Compound & Space group & Functional & Formation energy [eV/atom] \\
\hline
ZrSe₅ & Cmcm, no. 63 & SevenNet-l3i5+D3(BJ) (machine-learned potential) & -0.64 \\
Ca₃MoO₅ & P2₁, no. 4 & r²SCAN & -2.78 \\
Y₃AgSiS₇ & P6₃, no. 173 & r²SCAN & -1.71 \\
Sr₃YScAs₄ & Cm, no. 8 & r²SCAN & -1.47 \\
Ni8C & C2/m & GGA-PBEsol & 0.09 \\
Y₂NiCu₃Ga₄ & P4̄m2, no. 115 & r²SCAN & -0.51 \\
Sc₄NSe₃ & Cmmm, no. 65 & GGA-PBEsol & -1.70 \\
Ta₃NbMn₂Ru₆ & I4mm, no. 107 & GGA-PBEsol & -0.22 \\